Computed values

Task: estimate the r²SCAN result for Al1 H4 K1 (space group Pnma, #62).
Answer: lattice vibrational free energy at 50 K 130 meV/atom, lattice vibrational free energy at 100 K 128 meV/atom, lattice vibrational free energy at 200 K 117 meV/atom, lattice vibrational free energy at 298 K 100 meV/atom, lattice vibrational free energy at 600 K 23 meV/atom and lattice vibrational free energy at 1000 K -125 meV/atom

Q: What does r²SCAN give for Cu1 F1 O3 Sb1 (space group P-1, #2)?
A: The lattice vibrational free energy at 50 K is 66 meV/atom, the lattice vibrational free energy at 100 K is 64 meV/atom, the lattice vibrational free energy at 200 K is 54 meV/atom, the lattice vibrational free energy at 298 K is 37 meV/atom, the lattice vibrational free energy at 600 K is -52 meV/atom and the lattice vibrational free energy at 1000 K is -225 meV/atom.

Q: What does r²SCAN give for K2Pb2Ge2O7 (space group P-3)?
A: The lattice vibrational free energy at 50 K is 55 meV/atom, the lattice vibrational free energy at 100 K is 51 meV/atom, the lattice vibrational free energy at 200 K is 34 meV/atom, the lattice vibrational free energy at 298 K is 9 meV/atom, the lattice vibrational free energy at 600 K is -107 meV/atom and the lattice vibrational free energy at 1000 K is -316 meV/atom.

Task: estimate the r2SCAN+rVV10 result for AuF (space group P21/m).
Answer: lattice vibrational free energy at 50 K 37 meV/atom, lattice vibrational free energy at 100 K 33 meV/atom, lattice vibrational free energy at 200 K 14 meV/atom, lattice vibrational free energy at 298 K -14 meV/atom, lattice vibrational free energy at 600 K -143 meV/atom and lattice vibrational free energy at 1000 K -373 meV/atom

Task: estimate the r²SCAN result for Co1 Ge1 Mn1 Ti1 (space group F-43m, #216).
Answer: lattice vibrational free energy at 50 K 45 meV/atom, lattice vibrational free energy at 100 K 44 meV/atom, lattice vibrational free energy at 200 K 33 meV/atom, lattice vibrational free energy at 298 K 13 meV/atom, lattice vibrational free energy at 600 K -89 meV/atom and lattice vibrational free energy at 1000 K -283 meV/atom

Task: estimate the r²SCAN result for trigonal LaF3.
Answer: lattice vibrational free energy at 50 K 43 meV/atom, lattice vibrational free energy at 100 K 40 meV/atom, lattice vibrational free energy at 200 K 26 meV/atom, lattice vibrational free energy at 298 K 3 meV/atom, lattice vibrational free energy at 600 K -111 meV/atom and lattice vibrational free energy at 1000 K -319 meV/atom

Q: What does r²SCAN give for tetragonal Ba2YCu3O6 (space group P4/mmm)?
A: The lattice vibrational free energy at 50 K is 49 meV/atom, the lattice vibrational free energy at 100 K is 46 meV/atom, the lattice vibrational free energy at 200 K is 32 meV/atom, the lattice vibrational free energy at 298 K is 10 meV/atom, the lattice vibrational free energy at 600 K is -100 meV/atom and the lattice vibrational free energy at 1000 K is -302 meV/atom.

Task: estimate the r²SCAN result for HfZr3O8 (space group P1).
Answer: lattice vibrational free energy at 50 K 69 meV/atom, lattice vibrational free energy at 100 K 68 meV/atom, lattice vibrational free energy at 200 K 61 meV/atom, lattice vibrational free energy at 298 K 46 meV/atom, lattice vibrational free energy at 600 K -34 meV/atom and lattice vibrational free energy at 1000 K -195 meV/atom

Task: estimate the r²SCAN result for Cu1 O1 Te1 Y1 (space group P4/nmm, #129).
Answer: lattice vibrational free energy at 50 K 35 meV/atom, lattice vibrational free energy at 100 K 30 meV/atom, lattice vibrational free energy at 200 K 10 meV/atom, lattice vibrational free energy at 298 K -21 meV/atom, lattice vibrational free energy at 600 K -158 meV/atom and lattice vibrational free energy at 1000 K -397 meV/atom

Q: What does r²SCAN give for Ba2 Cu1 O8 P2 (space group C2/m, #12)?
A: The lattice vibrational free energy at 50 K is 80 meV/atom, the lattice vibrational free energy at 100 K is 78 meV/atom, the lattice vibrational free energy at 200 K is 67 meV/atom, the lattice vibrational free energy at 298 K is 49 meV/atom, the lattice vibrational free energy at 600 K is -39 meV/atom and the lattice vibrational free energy at 1000 K is -209 meV/atom.

Task: estimate the r²SCAN result for Fe6GaSi (space group P4/mmm).
Answer: lattice vibrational free energy at 50 K 41 meV/atom, lattice vibrational free energy at 100 K 40 meV/atom, lattice vibrational free energy at 200 K 28 meV/atom, lattice vibrational free energy at 298 K 5 meV/atom, lattice vibrational free energy at 600 K -104 meV/atom and lattice vibrational free energy at 1000 K -307 meV/atom

Q: What does r²SCAN give for La3 Pt4 (space group R-3, #148)?
A: The lattice vibrational free energy at 50 K is 13 meV/atom, the lattice vibrational free energy at 100 K is 3 meV/atom, the lattice vibrational free energy at 200 K is -32 meV/atom, the lattice vibrational free energy at 298 K is -79 meV/atom, the lattice vibrational free energy at 600 K is -268 meV/atom and the lattice vibrational free energy at 1000 K is -579 meV/atom.

Q: What does r2SCAN+U give for cubic NiO?
A: The lattice vibrational free energy at 50 K is 60 meV/atom, the lattice vibrational free energy at 100 K is 60 meV/atom, the lattice vibrational free energy at 200 K is 52 meV/atom, the lattice vibrational free energy at 298 K is 37 meV/atom, the lattice vibrational free energy at 600 K is -47 meV/atom and the lattice vibrational free energy at 1000 K is -215 meV/atom.

Q: What does r2SCAN+rVV10 give for Cd1 Hg2 S1 Te2 (space group Cmc21, #36)?
A: The lattice vibrational free energy at 50 K is 18 meV/atom, the lattice vibrational free energy at 100 K is 8 meV/atom, the lattice vibrational free energy at 200 K is -26 meV/atom, the lattice vibrational free energy at 298 K is -71 meV/atom, the lattice vibrational free energy at 600 K is -254 meV/atom and the lattice vibrational free energy at 1000 K is -556 meV/atom.

Q: What does r²SCAN give for CaPtIn2 (space group Cmcm)?
A: The lattice vibrational free energy at 50 K is 21 meV/atom, the lattice vibrational free energy at 100 K is 15 meV/atom, the lattice vibrational free energy at 200 K is -11 meV/atom, the lattice vibrational free energy at 298 K is -49 meV/atom, the lattice vibrational free energy at 600 K is -208 meV/atom and the lattice vibrational free energy at 1000 K is -479 meV/atom.

Task: estimate the r²SCAN result for Ag1 Ge2 Na5 S7 (space group C2/c, #15).
Answer: lattice vibrational free energy at 50 K 33 meV/atom, lattice vibrational free energy at 100 K 28 meV/atom, lattice vibrational free energy at 200 K 8 meV/atom, lattice vibrational free energy at 298 K -22 meV/atom, lattice vibrational free energy at 600 K -158 meV/atom and lattice vibrational free energy at 1000 K -397 meV/atom